{"compound": "hexagonal Sn3GaHf5", "space_group": "P63/mcm, No. 193", "method": "r²SCAN", "unscreened plasma energy of free electrons [eV]": 3.11, "least unscreened plasma energy over polarisations [eV]": 2.37, "lowest plasmon [eV]": 18.05, "sunlight absorbed by an opaque piece [%]": 48, "daylight through a 10 nm film [%]": 23, "width of hyperbolic range [eV]": 0.00}
{"compound": "rhombohedral GaAuBa2", "space_group": "R3m, No. 160", "method": "r2SCAN+rVV10", "unscreened plasma energy of free electrons [eV]": 2.70, "least unscreened plasma energy over polarisations [eV]": 1.87, "lowest plasmon [eV]": 7.22, "plasmonic quality −ε1/ε2 at 633 nm": 0.79, "sunlight absorbed by an opaque piece [%]": 43, "daylight through a 10 nm film [%]": 49}
{"compound": "monoclinic GaAu2", "space_group": "P21/m, No. 11", "method": "r²SCAN", "unscreened plasma energy of free electrons [eV]": 6.85, "least unscreened plasma energy over polarisations [eV]": 6.56, "plasmonic quality −ε1/ε2 at 633 nm": 0.53, "sunlight absorbed by an opaque piece [%]": 27, "daylight through a 10 nm film [%]": 22, "width of hyperbolic range [eV]": 0.00}
{"compound": "tetragonal AlMnPt2", "space_group": "P4/mmm, No. 123", "method": "r²SCAN", "unscreened plasma energy of free electrons [eV]": 4.87, "least unscreened plasma energy over polarisations [eV]": 3.26, "lowest plasmon [eV]": 17.84, "plasmonic quality −ε1/ε2 at 633 nm": 0.01, "sunlight absorbed by an opaque piece [%]": 43, "daylight through a 10 nm film [%]": 31}
{"compound": "orthorhombic GaPtPd", "space_group": "Pnma, No. 62", "method": "r²SCAN", "unscreened plasma energy of free electrons [eV]": 4.63, "least unscreened plasma energy over polarisations [eV]": 3.16, "lowest plasmon [eV]": 18.54, "plasmonic quality −ε1/ε2 at 633 nm": 0.24, "sunlight absorbed by an opaque piece [%]": 39, "daylight through a 10 nm film [%]": 24}
{"compound": "Ta4Nb3Pt", "space_group": "P4/mmm", "method": "r²SCAN", "unscreened plasma energy of free electrons [eV]": 6.15, "lowest plasmon [eV]": 22.10, "plasmonic quality −ε1/ε2 at 633 nm": 0.21, "sunlight absorbed by an opaque piece [%]": 34, "daylight through a 10 nm film [%]": 18, "width of hyperbolic range [eV]": 0.00}
{"compound": "Zr6SnSb2", "space_group": "P-62m", "method": "r²SCAN", "unscreened plasma energy of free electrons [eV]": 1.65, "lowest plasmon [eV]": 16.70, "plasmonic quality −ε1/ε2 at 633 nm": 0.52, "sunlight absorbed by an opaque piece [%]": 44, "daylight through a 10 nm film [%]": 37, "width of hyperbolic range [eV]": 0.00}
{"compound": "trigonal Zn4Ag2Pd2Ba3", "space_group": "P-3m1, No. 164", "method": "r²SCAN", "unscreened plasma energy of free electrons [eV]": 3.88, "least unscreened plasma energy over polarisations [eV]": 2.70, "lowest plasmon [eV]": 6.83, "plasmonic quality −ε1/ε2 at 633 nm": 0.47, "sunlight absorbed by an opaque piece [%]": 40, "daylight through a 10 nm film [%]": 36}
{"compound": "cubic Zn6PtRhBa2", "space_group": "Fm-3m, No. 225", "method": "r²SCAN", "unscreened plasma energy of free electrons [eV]": 3.54, "lowest plasmon [eV]": 10.62, "sunlight absorbed by an opaque piece [%]": 59, "daylight through a 10 nm film [%]": 38, "mean interband ε2 from 800 to 2500 nm": 7.7}
{"compound": "orthorhombic TiB", "space_group": "Pnma, No. 62", "method": "r²SCAN", "unscreened plasma energy of free electrons [eV]": 4.47, "least unscreened plasma energy over polarisations [eV]": 3.35, "lowest plasmon [eV]": 9.83, "sunlight absorbed by an opaque piece [%]": 49, "daylight through a 10 nm film [%]": 26, "width of hyperbolic range [eV]": 0.00}
{"compound": "Pd2TiIn", "space_group": "P63/mmc", "method": "r²SCAN", "unscreened plasma energy of free electrons [eV]": 3.35, "least unscreened plasma energy over polarisations [eV]": 2.48, "lowest plasmon [eV]": 10.53, "interband onset [eV]": 0.44, "plasmonic quality −ε1/ε2 at 633 nm": 0.01, "sunlight absorbed by an opaque piece [%]": 44}
{"compound": "orthorhombic Zn6Au5Rh", "space_group": "Immm, No. 71", "method": "r²SCAN", "unscreened plasma energy of free electrons [eV]": 7.00, "least unscreened plasma energy over polarisations [eV]": 6.34, "plasmonic quality −ε1/ε2 at 633 nm": 1.3, "sunlight absorbed by an opaque piece [%]": 24, "daylight through a 10 nm film [%]": 35, "width of hyperbolic range [eV]": 0.00}
{"compound": "hexagonal Bi3PdZr5", "space_group": "P63/mcm, No. 193", "method": "r²SCAN", "unscreened plasma energy of free electrons [eV]": 2.88, "least unscreened plasma energy over polarisations [eV]": 1.92, "lowest plasmon [eV]": 16.39, "sunlight absorbed by an opaque piece [%]": 46, "daylight through a 10 nm film [%]": 27, "width of hyperbolic range [eV]": 0.00}
{"compound": "MgNi2Al9", "space_group": "I41/amd", "method": "r²SCAN", "unscreened plasma energy of free electrons [eV]": 3.80, "least unscreened plasma energy over polarisations [eV]": 3.63, "lowest plasmon [eV]": 16.15, "plasmonic quality −ε1/ε2 at 633 nm": 0.54, "sunlight absorbed by an opaque piece [%]": 27, "daylight through a 10 nm film [%]": 13}
{"compound": "orthorhombic In4AuRhSr2", "space_group": "Amm2, No. 38", "method": "r²SCAN", "unscreened plasma energy of free electrons [eV]": 3.91, "least unscreened plasma energy over polarisations [eV]": 3.23, "lowest plasmon [eV]": 11.10, "plasmonic quality −ε1/ε2 at 633 nm": 0.05, "sunlight absorbed by an opaque piece [%]": 41, "daylight through a 10 nm film [%]": 28}
{"compound": "trigonal Pd12La2P7", "space_group": "P-3, No. 147", "method": "r²SCAN", "unscreened plasma energy of free electrons [eV]": 2.79, "least unscreened plasma energy over polarisations [eV]": 2.21, "lowest plasmon [eV]": 16.03, "plasmonic quality −ε1/ε2 at 633 nm": 0.29, "sunlight absorbed by an opaque piece [%]": 46, "daylight through a 10 nm film [%]": 36}
{"compound": "orthorhombic InSc3O", "space_group": "Cmcm, No. 63", "method": "r²SCAN", "unscreened plasma energy of free electrons [eV]": 3.25, "least unscreened plasma energy over polarisations [eV]": 1.54, "lowest plasmon [eV]": 13.58, "sunlight absorbed by an opaque piece [%]": 50, "daylight through a 10 nm film [%]": 32, "width of hyperbolic range [eV]": 0.00}
{"compound": "tetragonal GeP", "space_group": "I4mm, No. 107", "method": "r²SCAN", "unscreened plasma energy of free electrons [eV]": 8.24, "least unscreened plasma energy over polarisations [eV]": 3.12, "lowest plasmon [eV]": 18.74, "interband onset [eV]": 1.30, "sunlight absorbed by an opaque piece [%]": 38}
{"compound": "tetragonal Ru2EuSi2", "space_group": "I4/mmm, No. 139", "method": "r²SCAN", "unscreened plasma energy of free electrons [eV]": 3.16, "lowest plasmon [eV]": 17.45, "sunlight absorbed by an opaque piece [%]": 49, "daylight through a 10 nm film [%]": 31, "width of hyperbolic range [eV]": 0.00, "mean interband ε2 from 800 to 2500 nm": 28}
{"compound": "tetragonal W2La2N5", "space_group": "P4/mmm, No. 123", "method": "r²SCAN", "unscreened plasma energy of free electrons [eV]": 3.92, "least unscreened plasma energy over polarisations [eV]": 3.12, "lowest plasmon [eV]": 13.67, "sunlight absorbed by an opaque piece [%]": 56, "daylight through a 10 nm film [%]": 38, "width of hyperbolic range [eV]": 0.00}
{"compound": "monoclinic SnLa4PTe2", "space_group": "P2/m, No. 10", "method": "r2SCAN+rVV10", "unscreened plasma energy of free electrons [eV]": 2.96, "least unscreened plasma energy over polarisations [eV]": 2.83, "lowest plasmon [eV]": 13.83, "sunlight absorbed by an opaque piece [%]": 66, "daylight through a 10 nm film [%]": 47, "width of hyperbolic range [eV]": 0.00}
{"compound": "orthorhombic La4As3Se", "space_group": "Pmmm, No. 47", "method": "r2SCAN+rVV10", "unscreened plasma energy of free electrons [eV]": 3.26, "least unscreened plasma energy over polarisations [eV]": 3.21, "lowest plasmon [eV]": 1.04, "width of clear window above plasmon [eV]": 0.37, "sunlight absorbed by an opaque piece [%]": 67, "daylight through a 10 nm film [%]": 49}
{"compound": "La2AgAu3Si4", "space_group": "P-4m2", "method": "r²SCAN", "unscreened plasma energy of free electrons [eV]": 4.17, "least unscreened plasma energy over polarisations [eV]": 3.03, "lowest plasmon [eV]": 13.41, "sunlight absorbed by an opaque piece [%]": 44, "daylight through a 10 nm film [%]": 23, "width of hyperbolic range [eV]": 0.00}
{"compound": "tetragonal IrNi2Nb", "space_group": "P4/mmm, No. 123", "method": "r²SCAN", "unscreened plasma energy of free electrons [eV]": 3.06, "lowest plasmon [eV]": 15.71, "sunlight absorbed by an opaque piece [%]": 37, "daylight through a 10 nm film [%]": 8, "width of hyperbolic range [eV]": 0.00, "mean interband ε2 from 800 to 2500 nm": 39}